First-principles data

At the r²SCAN level, BaIrRh2In4 (space group R-3m) shows a unit cell volume (hexagonal axes, Z = 3) of 543.1 Å³.
At the r²SCAN level, Zr6PrSb7O24 (space group P1, #1) shows a conventional cell volume of 574.2 Å³ and a number of formula units Z of 1.
At the r²SCAN+D3(BJ) level, BiSb5Te9 (space group P3m1) shows a unit cell volume of 496.3 Å³, a number of formula units Z of 1 and a volume per atom of 33.08 Å³.
According to GGA-PBEsol, NiAs-type BaO (space group P63/mmc) has a cell volume V (Z = 2) of 79.44 Å³.